{"compound": "ZnCrPa2O8", "space_group": "C2/m, #12", "method": "r2SCAN", "per-atom electron population of the occupied Pa(5f) states": 1.5, "Pa 5f-band center vs. VBM (occupied states) [eV]": -2.43, "per-atom electron population of the occupied O(2p) states": 4.7, "O 2p-band center vs. VBM (occupied states) [eV]": -2.84}
{"compound": "KTlSe", "space_group": "P21/m, #11", "method": "r²SCAN+rVV10", "per-atom electron population of the occupied K(3p) states": 6.0, "K 3p-band center vs. VBM (occupied states) [eV]": -13.98, "per-atom electron population of the occupied Tl(6s) states": 1.8, "Tl 6s-band center vs. VBM (occupied states) [eV]": -4.92, "per-atom electron population of the occupied Tl(6p) states": 1.2, "per-atom electron population of the occupied Se(4p) states": 4.9}
{"compound": "Mn4Co8GeSi3", "space_group": "R-3m", "method": "r2SCAN", "per-atom electron population of the occupied Ge(4p) states": 3.3, "normalized first moment of the occupied Ge 4p projected density of states about E_F [eV]": -4.76, "per-atom electron population of the occupied Si(3p) states": 3.2, "normalized first moment of the occupied Si 3p projected density of states about E_F [eV]": -4.74}
{"compound": "C18H24CuN2O12", "space_group": "P-1, #2", "method": "r²SCAN+rVV10", "per-atom electron population of the occupied C(2p) states": 2.5, "C 2p-band center vs. VBM (occupied states) [eV]": -5.60, "per-atom electron population of the occupied O(2p) states": 4.8, "O 2p-band center vs. VBM (occupied states) [eV]": -3.88}
{"compound": "Ni2Cu2Ga", "space_group": "C2/m, #12", "method": "r2SCAN", "per-atom electron population of the occupied Ni(3d) states": 8.9, "normalized first moment of the occupied Ni 3d projected density of states about E_F [eV]": -1.67, "per-atom electron population of the occupied Cu(3d) states": 9.7, "normalized first moment of the occupied Cu 3d projected density of states about E_F [eV]": -3.32, "per-atom electron population of the occupied Ga(4s) states": 1.3, "normalized first moment of the occupied Ga 4s projected density of states about E_F [eV]": -7.69}
{"compound": "CaLaCuFeO6", "space_group": "Pc, #7", "method": "r²SCAN+U", "per-atom electron population of the occupied La(5d) states": 1.2, "normalized first moment of the occupied La 5d projected density of states about E_F [eV]": -2.98, "per-atom electron population of the occupied La(4f) states": 0.2, "normalized first moment of the occupied La 4f projected density of states about E_F [eV]": -1.99, "per-atom electron population of the occupied Cu(3d) states": 9.0, "normalized first moment of the occupied Cu 3d projected density of states about E_F [eV]": -4.16}
{"compound": "La2YSnO", "space_group": "P4/mmm, #123", "method": "r2SCAN", "per-atom electron population of the occupied Sn(5s) states": 1.3, "normalized first moment of the occupied Sn 5s projected density of states about E_F [eV]": -7.41, "per-atom electron population of the occupied Sn(5p) states": 2.9, "normalized first moment of the occupied Sn 5p projected density of states about E_F [eV]": -2.23, "per-atom electron population of the occupied O(2p) states": 4.7, "normalized first moment of the occupied O 2p projected density of states about E_F [eV]": -5.74}
{"compound": "LiAgHg2Br6", "space_group": "R-3, #148", "method": "r²SCAN+rVV10", "per-atom electron population of the occupied Ag(4d) states": 9.9, "Ag 4d-band center vs. VBM (occupied states) [eV]": -2.01, "per-atom electron population of the occupied Hg(5d) states": 10, "Hg 5d-band center vs. VBM (occupied states) [eV]": -6.33, "per-atom electron population of the occupied Br(4p) states": 5.6, "Br 4p-band center vs. VBM (occupied states) [eV]": -2.23}
{"compound": "TlAgSeO4", "space_group": "I-4", "method": "r2SCAN", "per-atom electron population of the occupied Se(4p) states": 1.4, "Se 4p-band center vs. VBM (occupied states) [eV]": -6.34, "per-atom electron population of the occupied O(2p) states": 4.9, "O 2p-band center vs. VBM (occupied states) [eV]": -3.28}
{"compound": "Nb2Ga3Al4", "space_group": "C2/m, #12", "method": "r2SCAN", "per-atom electron population of the occupied Al(3p) states": 2.0, "normalized first moment of the occupied Al 3p projected density of states about E_F [eV]": -3.96}
{"compound": "AgMnTe2", "space_group": "P21/m, #11", "method": "r²SCAN+rVV10", "per-atom electron population of the occupied Ag(4d) states": 9.9, "normalized first moment of the occupied Ag 4d projected density of states about E_F [eV]": -4.67, "per-atom electron population of the occupied Mn(3d) states": 5.4, "normalized first moment of the occupied Mn 3d projected density of states about E_F [eV]": -3.58, "per-atom electron population of the occupied Te(5s) states": 1.9, "normalized first moment of the occupied Te 5s projected density of states about E_F [eV]": -11.47}
{"compound": "ThPdAl", "space_group": "P-62m, #189", "method": "r2SCAN", "per-atom electron population of the occupied Al(3p) states": 2.2, "normalized first moment of the occupied Al 3p projected density of states about E_F [eV]": -2.53}
{"compound": "C4H10N8O8", "space_group": "P21/c, #14", "method": "r²SCAN+rVV10", "per-atom electron population of the occupied N(2p) states": 2.6, "N 2p-band center vs. VBM (occupied states) [eV]": -5.94}
{"compound": "TiBi4", "space_group": "P4/mcc, #124", "method": "r²SCAN+rVV10", "per-atom electron population of the occupied Ti(3d) states": 3.0, "normalized first moment of the occupied Ti 3d projected density of states about E_F [eV]": -1.15, "per-atom electron population of the occupied Bi(6s) states": 1.9, "normalized first moment of the occupied Bi 6s projected density of states about E_F [eV]": -10.76, "per-atom electron population of the occupied Bi(6p) states": 3.2, "normalized first moment of the occupied Bi 6p projected density of states about E_F [eV]": -2.56}
{"compound": "Ba3GaSb2O9", "space_group": "P-3m1", "method": "r2SCAN", "per-atom electron population of the occupied Ba(5p) states": 5.9, "normalized first moment of the occupied Ba 5p projected density of states about E_F [eV]": -13.06, "per-atom electron population of the occupied Ga(4s) states": 0.6, "normalized first moment of the occupied Ga 4s projected density of states about E_F [eV]": -8.19, "per-atom electron population of the occupied Ga(4p) states": 0.7, "normalized first moment of the occupied Ga 4p projected density of states about E_F [eV]": -6.44}
{"compound": "IrO2F", "space_group": "Cc, #9", "method": "r2SCAN", "per-atom electron population of the occupied Ir(5d) states": 6.4, "normalized first moment of the occupied Ir 5d projected density of states about E_F [eV]": -4.53, "per-atom electron population of the occupied O(2p) states": 4.7, "normalized first moment of the occupied O 2p projected density of states about E_F [eV]": -4.62, "per-atom electron population of the occupied F(2p) states": 5.6, "normalized first moment of the occupied F 2p projected density of states about E_F [eV]": -5.28}
{"compound": "hexagonal MnNiGa", "space_group": "P63/mmc, #194", "method": "r2SCAN", "per-atom electron population of the occupied Mn(3d) states": 5.6, "normalized first moment of the occupied Mn 3d projected density of states about E_F [eV]": -3.03, "per-atom electron population of the occupied Ni(3d) states": 8.9, "normalized first moment of the occupied Ni 3d projected density of states about E_F [eV]": -2.09, "per-atom electron population of the occupied Ga(4s) states": 1.3, "normalized first moment of the occupied Ga 4s projected density of states about E_F [eV]": -7.33}
{"compound": "C3H6LiO7P", "space_group": "P-1", "method": "r²SCAN+rVV10", "per-atom electron population of the occupied O(2p) states": 4.9, "O 2p-band center vs. VBM (occupied states) [eV]": -3.54}
{"compound": "Zr2CuAl2", "space_group": "C2/m", "method": "r2SCAN", "per-atom electron population of the occupied Zr(4d) states": 3.1, "normalized first moment of the occupied Zr 4d projected density of states about E_F [eV]": -1.50, "per-atom electron population of the occupied Cu(3d) states": 9.7, "normalized first moment of the occupied Cu 3d projected density of states about E_F [eV]": -3.51, "per-atom electron population of the occupied Al(3p) states": 2.5, "normalized first moment of the occupied Al 3p projected density of states about E_F [eV]": -2.29}
{"compound": "SnGeTe3", "space_group": "P-31m", "method": "r²SCAN+rVV10", "per-atom electron population of the occupied Sn(5s) states": 1.7, "normalized first moment of the occupied Sn 5s projected density of states about E_F [eV]": -6.51, "per-atom electron population of the occupied Sn(5p) states": 2.1, "per-atom electron population of the occupied Ge(4s) states": 1.4, "normalized first moment of the occupied Ge 4s projected density of states about E_F [eV]": -9.73, "per-atom electron population of the occupied Ge(4p) states": 2.6}
{"compound": "Rb2Cu2HfSe4", "space_group": "C2/m", "method": "r²SCAN+rVV10", "per-atom electron population of the occupied Rb(4p) states": 6.0, "Rb 4p-band center vs. VBM (occupied states) [eV]": -12.14, "per-atom electron population of the occupied Cu(3d) states": 9.8, "Cu 3d-band center vs. VBM (occupied states) [eV]": -2.39, "per-atom electron population of the occupied Hf(5d) states": 2.7, "per-atom electron population of the occupied Se(4p) states": 4.9}
{"compound": "Ba2Rh5Si4", "space_group": "Fmmm, #69", "method": "r2SCAN", "per-atom electron population of the occupied Ba(5p) states": 6.0, "normalized first moment of the occupied Ba 5p projected density of states about E_F [eV]": -13.50, "per-atom electron population of the occupied Rh(4d) states": 8.5, "normalized first moment of the occupied Rh 4d projected density of states about E_F [eV]": -3.12, "per-atom electron population of the occupied Si(3p) states": 2.8, "normalized first moment of the occupied Si 3p projected density of states about E_F [eV]": -3.85}
{"compound": "Y6Ni2S", "space_group": "P21/c, #14", "method": "r2SCAN", "per-atom electron population of the occupied Y(4d) states": 2.1, "normalized first moment of the occupied Y 4d projected density of states about E_F [eV]": -1.46, "per-atom electron population of the occupied Ni(3d) states": 8.9, "normalized first moment of the occupied Ni 3d projected density of states about E_F [eV]": -1.86, "per-atom electron population of the occupied S(3p) states": 4.6, "normalized first moment of the occupied S 3p projected density of states about E_F [eV]": -5.07}
{"compound": "In2WO6", "space_group": "Pnnm, #58", "method": "r2SCAN", "per-atom electron population of the occupied In(5s) states": 0.5, "In 5s-band center vs. VBM (occupied states) [eV]": -4.84, "per-atom electron population of the occupied In(5p) states": 0.6, "In 5p-band center vs. VBM (occupied states) [eV]": -3.15, "per-atom electron population of the occupied W(5d) states": 3.0, "W 5d-band center vs. VBM (occupied states) [eV]": -4.11}
{"compound": "La3CoBi", "space_group": "I4/mcm", "method": "r²SCAN+rVV10", "per-atom electron population of the occupied Bi(6s) states": 1.7, "normalized first moment of the occupied Bi 6s projected density of states about E_F [eV]": -10.96, "per-atom electron population of the occupied Bi(6p) states": 3.7, "normalized first moment of the occupied Bi 6p projected density of states about E_F [eV]": -2.56}
{"compound": "La2GaSi3", "space_group": "Pmm2, #25", "method": "r2SCAN", "per-atom electron population of the occupied Ga(4p) states": 2.1, "normalized first moment of the occupied Ga 4p projected density of states about E_F [eV]": -3.54, "per-atom electron population of the occupied Si(3p) states": 2.8, "normalized first moment of the occupied Si 3p projected density of states about E_F [eV]": -3.79}
{"compound": "Nb12MoAl3", "space_group": "Pmmm, #47", "method": "r2SCAN", "per-atom electron population of the occupied Nb(4d) states": 4.3, "normalized first moment of the occupied Nb 4d projected density of states about E_F [eV]": -1.85, "per-atom electron population of the occupied Mo(4d) states": 5.2, "normalized first moment of the occupied Mo 4d projected density of states about E_F [eV]": -1.96, "per-atom electron population of the occupied Al(3p) states": 2.2, "normalized first moment of the occupied Al 3p projected density of states about E_F [eV]": -2.44}
{"compound": "TiCo3", "space_group": "R-3m", "method": "r2SCAN", "per-atom electron population of the occupied Ti(3d) states": 3.0, "normalized first moment of the occupied Ti 3d projected density of states about E_F [eV]": -2.46, "per-atom electron population of the occupied Co(3d) states": 7.8, "normalized first moment of the occupied Co 3d projected density of states about E_F [eV]": -2.33}
{"compound": "CuRuF6", "space_group": "P-1, #2", "method": "r²SCAN+U", "per-atom electron population of the occupied Cu(3d) states": 9.1, "Cu 3d-band center vs. VBM (occupied states) [eV]": -4.24, "per-atom electron population of the occupied Ru(4d) states": 5.5, "Ru 4d-band center vs. VBM (occupied states) [eV]": -3.94, "per-atom electron population of the occupied F(2p) states": 5.6, "F 2p-band center vs. VBM (occupied states) [eV]": -4.89}
{"compound": "ZnMnSnS4", "space_group": "Imma, #74", "method": "r2SCAN", "per-atom electron population of the occupied Sn(5p) states": 2.0, "per-atom electron population of the occupied S(3p) states": 4.9, "normalized first moment of the occupied S 3p projected density of states about E_F [eV]": -3.50}
{"compound": "CaRu2GeSi", "space_group": "I4mm", "method": "r2SCAN", "per-atom electron population of the occupied Ru(4d) states": 7.7, "normalized first moment of the occupied Ru 4d projected density of states about E_F [eV]": -2.24, "per-atom electron population of the occupied Ge(4s) states": 1.4, "normalized first moment of the occupied Ge 4s projected density of states about E_F [eV]": -9.16, "per-atom electron population of the occupied Ge(4p) states": 2.9, "normalized first moment of the occupied Ge 4p projected density of states about E_F [eV]": -3.35}
{"compound": "Rb3TlOs2O8", "space_group": "P-3m1", "method": "r2SCAN", "per-atom electron population of the occupied Rb(4p) states": 6.0, "Rb 4p-band center vs. VBM (occupied states) [eV]": -11.35, "per-atom electron population of the occupied Tl(6s) states": 1.8, "Tl 6s-band center vs. VBM (occupied states) [eV]": -4.47, "per-atom electron population of the occupied Tl(6p) states": 0.6, "Tl 6p-band center vs. VBM (occupied states) [eV]": -5.60}